DFT results

Formula & Space group & Method & Unit cell volume (20 atoms) [Å³] \\
\hline
Ba$_2$CuPtGe$_6$ & Amm2, orthorhombic & DFT-r2SCAN & 429.0 \\